According to r²SCAN, ordered MgSe0.75Te0.25 (space group Cm, #8) (-0.5% uniaxial deformation along [010]) has a longest distance from Mg to its first shell of neighbours of 2.760 Å and a mean transverse strain of 0.170 %. According to r²SCAN+rVV10, glassy 91.9HfO2-8.1Y2O3 (mol%) (remark: a learned potential made the glass; this method failed its lab check; its conductivities tend to be low) has a Allen-Feldman thermal conductivity (100 K) of 0.425 W/(m K), a Allen-Feldman thermal conductivity (150 K) of 0.585 W/(m K), a Allen-Feldman thermal conductivity (200 K) of 0.705 W/(m K), a Allen-Feldman thermal conductivity (250 K) of 0.791 W/(m K), a Allen-Feldman thermal conductivity (400 K) of 0.929 W/(m K) and a Allen-Feldman thermal conductivity (500 K) of 0.971 W/(m K). According to r²SCAN, rutile NbO2 has a reflectance (450 nm) of 34 %, a reflectance (550 nm) of 34 %, a reflectance (633 nm) of 35 % and a reflectance (650 nm) of 35 %. According to GAM, Ag2SnSe2Te (space group Cmc21, #36) (at 1.5 gigapascals) has a calculated smallest direct gap of 0.218 eV. According to GGA-PBEsol, CaCuN (space group P42/mmc, #131) has a shear modulus (Hill average) of 53.39 GPa, a Young's modulus (Hill average) of 136.7 GPa, an elastic constant C11 of 268.5 GPa, an elastic constant C12 of 51.82 GPa and an elastic constant C13 of 50.11 GPa. At the r²SCAN+rVV10 level, CaGaAlSe4 (space group P4/nbm) shows a quadrupole coupling size (Ga) of 5.56 MHz, a highest NQR line (Ga) of 2.78 MHz, a field gradient Vzz (Al) of -0.65 ×10²¹ V/m², a field gradient's asymmetry (Al) of 0.00, a quadrupole coupling size (Al) of 2.32 MHz and a highest NQR line (Al) of 0.695 MHz. According to r²SCAN+rVV10, BaCuSb (space group P-6m2, #187) has a plasma frequency of 0.50 eV, a rms Fermi velocity of 2.20 ×10⁵ m/s, a resistivity times mean free path of 577 ×10⁻¹⁶ Ω m², a lowest plasma frequency of 0.30 eV, a highest plasma frequency of 0.58 eV and a resistivity times mean free path along best axis of 486 ×10⁻¹⁶ Ω m². According to PET-OMAD-S (machine-learned potential), Ti2Pt2GeC (space group R3m) has a lowest optical phonon at the zone centre (negative if imaginary) of 40.70 cm⁻¹. According to r²SCAN, RaNb5O8 (space group P4/m, #83) has an absorption of a small sphere in water (400 to 700 nm) of 16 μm²/μm³ and an absorption of a small sphere in water (700 to 1350 nm) of 4.0 μm²/μm³. At the HSE level, the N vacancy in Hf2N2S (space group P-3m1, #164) (remark: further charges may be stable) shows a transition level above valence band (+3/+2) of 0.44 eV, a transition level below conduction band (+3/+2) of 1.33 eV, a transition level above valence band (+2/+1) of 0.59 eV, a transition level below conduction band (+2/+1) of 1.17 eV, a transition level above valence band (+1/0) of 1.75 eV and a transition level below conduction band (+1/0) of 0.01 eV. At the r²SCAN+rVV10 level, TmTl(110) (Pm-3m) on Sc2Si2O7(110) (C2/m) shows a shortest distance across of 2.17 Å and an interface dipole of 0.58 eV. According to r²SCAN+rVV10, LaEuTe2 (space group R-3m, #166) has a formation energy of -1.90 eV/atom. According to r²SCAN+U, Sr3Co2O6 (space group C2/c, #15) has a distance to the next valence band of its spin of 0.00 eV. According to r²SCAN, CaIn4 (space group C2/m) has an electrons per atom (filled shells, In 5s) of 1.2, a band centre from the Fermi level (filled shells, In 5s) of -5.84 eV, an electrons per atom (filled shells, In 5p) of 2.2 and a band centre from the Fermi level (filled shells, In 5p) of -3.05 eV. According to vdW-DF-cx, CrBr2 (space group P42/mnm, #136) has a largest spin moment on one atom of 3.960 μB. According to r²SCAN+U, Li4FeSi2O7 (space group Cc) has a magnetic moment of 0.29 μB/atom.